Calculated properties

According to r2SCAN+rVV10, AgCl4CuK2 in Imma has a conduction-band effective mass along c of 0.33 m0, a me*[010] of 0.58 m0 and a me* along a of 0.58 m0.
At the r2SCAN+U level, Li2CoSn3O8 in R-3m shows an electron band mass of 0.39 m0.
According to r2SCAN, Nb5W4 in I4/mmm has a lattice constant a of 9.731 angstrom, a unit-cell edge length c of 3.225 angstrom, a volumetric mass density of 13.05 g cm⁻³, a mean nearest-neighbour distance of 2.773 angstrom, a shortest bond length from Nb to its first coordination sphere of 2.776 angstrom and a longest Nb bond length in the first coordination shell of 3.342 angstrom.
According to r2SCAN, CuF6Ru in P-1 has a vibrational free energy at 50 K of 55 meV per atom, a vibrational free energy at 100 K of 53 meV per atom, a vibrational free energy at 200 K of 41 meV per atom, a vibrational free energy at 298 K of 21 meV per atom, a vibrational free energy at 600 K of -79 meV per atom and a vibrational free energy at 1000 K of -268 meV per atom.
According to r2SCAN, Cu2NiSi in P4/mmm has a worst-axis resistivity scaling figure of merit ρ0 × λ of 7.74 ×10⁻¹⁶ Ω m².
According to r2SCAN+rVV10 with HSE06 band edges, P63/mmc Lu(0001) on P42/nmc ZrO2(101) (remark: this method failed a lab check: a barrier's change between two metals on one substrate) has an electron barrier height of 0.988 eV and a hole barrier height of 4.70 eV.
According to r2SCAN+rVV10, Nb(110) on HfO2(101) (tetragonal zirconia structure) has an interfacial spacing d of 1.38 angstrom.
At the r2SCAN+rVV10 level, the rhombohedral Sr3P2O8(0001)/cubic SrTiO3(100) interface shows a work of interfacial separation of 0.872 J m⁻², a closest atomic contact across the interface of 2.10 angstrom and an interface dipole barrier of -2.14 eV.
At the r2SCAN level, AcMgPtZn2 in Imm2 shows an EFG tensor eigenvalue Vzz for Ac of 15.8 ×10²¹ V/m², an EFG asymmetry (Ac) of 0.28, an EFG tensor eigenvalue Vzz for Mg of 0.80 ×10²¹ V/m², an EFG asymmetry (Mg) of 0.69, an absolute value of the nuclear quadrupole coupling constant of magnesium of 3.86 MHz and a highest nuclear quadrupole resonance frequency of magnesium of 1.08 MHz.
According to r2SCAN, BiCuPd2 in P4/mmm has a reflectance at 450 nm of 58 %, a reflectance at 550 nm of 61 %, a reflectance at 633 nm of 64 % and a reflectance at 650 nm of 65 %.
When Gd2Ti2O7 (Fd-3m) is measured, the density is 6.66 g/cm³. According to r2SCAN, gadolinium titanate in C2/m has an E_above_hull of 44 meV per atom, a cohesive energy Ec of 6.94 eV/atom and a volumetric mass density of 5.19 g cm⁻³.
According to r2SCAN+U, nickel orthoarsenate in P-1 has an rms vibrational amplitude of nickel along a single axis at T = 0 K of 0.042 angstrom, an rms vibrational amplitude of arsenic along a single axis at T = 0 K of 0.034 angstrom and an rms vibrational amplitude of oxygen along a single axis at T = 0 K of 0.055 angstrom.